Computed values

r²SCAN+D4 run on Cd₃Ti₄S₈Cl₆ [C2/m] finished: total magnetic moment per formula unit = 0.00 μB
r²SCAN+rVV10 run on Ag₂ZnSnTe₂Se₂ [C2] finished: total magnetic moment per formula unit = 0.00 μB
HSE06 hybrid DFT run on Li₄TaCo₃O₈ [R3̄m] (remark: another spin order may be lower) finished: net magnetic moment = 10.00 μB per formula unit
DFT-LDA run on BaMn₂PAs [I4mm] (remark: other calculations of this phase find no net moment) finished: magnetic moment per formula unit = 2.75 μB
r2SCAN meta-GGA run on Zr₃Ti₂Fe₂Pd₄Sn₅ [P4₂/nmc] (remark: the magnetic order is undecided) finished: total spin moment = 3.24 μB/formula unit
PBEsol+SOC run on Co2PtNiAl2 [P4mm] (remark: another spin order may be lower) finished: magnetic moment = 1.45 μB per formula unit
r2SCAN meta-GGA run on TiMoC₂ [P6₃/mmc] finished: net moment = 0.00 μB/formula unit
r2SCAN meta-GGA run on Mn₈Co₅Pd₃ [Pm3̄m] (remark: the magnetic order is undecided) finished: net moment = 36.26 μB/formula unit
r²SCAN+rVV10 run on orthorhombic Sr₂Si finished: total magnetic moment = 0.00 μB per formula unit
r2SCAN meta-GGA run on ScAuBe [Pnma] finished: total magnetic moment = 0.00 μB/formula unit
r2SCAN meta-GGA run on Ag₂MgSiTeSe₃ [Cm] finished: net moment per formula unit = 0.00 μB
DFT (PBE) run on BeH₂F₂ [P4₃2₁2] finished: magnetic moment = 0.00 μB/formula unit
r²SCAN+rVV10 run on BaSr3Zn4Sn19 [R3] finished: total spin moment = 0.00 μB per formula unit
r2SCAN meta-GGA run on jimboite (Mn₃(BO₃)₂) finished: total moment μ_tot = 0.00 μB per formula unit
r²SCAN+U run on K₉Co₇O₁₆ [C2] finished: total magnetic moment per formula unit = 6.00 μB
r2SCAN meta-GGA run on KRuO₃ [P2₁/m] (remark: another spin order may be lower) finished: total magnetic moment per formula unit = 1.0 μB
r²SCAN+rVV10 run on Hg₂HfCl₆ [C2/m] finished: total spin moment = 0.00 μB per formula unit
HSE06 hybrid DFT run on CaCu₂O₄ [I4₁/a] finished: magnetic moment = 0.00 μB/formula unit
r2SCAN meta-GGA run on LiW₃Se₃ [Pmna] finished: total magnetization per formula unit = 0.00 Bohr magnetons
DFT (PBEsol) run on TiWNb₂Co₈ [P3m1] (remark: doubtful; another spin order may be lower) finished: total spin moment = 1.62 μB per formula unit
r2SCAN meta-GGA run on Gd₂SiI₂ [P3̄m1] finished: total spin moment per formula unit = 0.00 μB
revPBE run on FeSi-type MnSi finished: total magnetic moment = 0.97 μB/formula unit
r2SCAN meta-GGA run on La2Sn2O7 [Fd-3m] finished: net magnetic moment = 0.00 μB per formula unit
DFT (PBEsol) run on NpBi₂ [Cmce] (remark: other calculations of this phase find no net moment) finished: magnetic moment = 3.83 μB/formula unit
r²SCAN+U run on NiGeO2 [P21/c] finished: total moment μ_tot = 0.00 μB per formula unit
r2SCAN meta-GGA run on TaBeB [P6₃/mmc] finished: magnetic moment per formula unit = 0.00 μB
LDA+SOC run on WFePt₂ [P4/mmm] (remark: other calculations of this phase find no net moment) finished: magnetic moment = 3.18 μB per formula unit
r²SCAN+rVV10 run on MoAl12 [Im-3] finished: total magnetization per formula unit = 0.00 Bohr magnetons
DFT (PBEsol) run on Y₆CoBr₁₀ [P1̄] (remark: other calculations of this phase find no net moment) finished: total magnetic moment = 1.00 μB/formula unit
r²SCAN+rVV10 run on TaTcTe₄ [Pc] finished: total magnetic moment = 0.00 μB per formula unit
r2SCAN meta-GGA run on Li₂IrPt [P6̄m2] finished: magnetic moment = 0.00 μB per formula unit
r2SCAN meta-GGA run on BaMg₃TiN₄ [I4₁/a] finished: magnetic moment per formula unit = 0.00 μB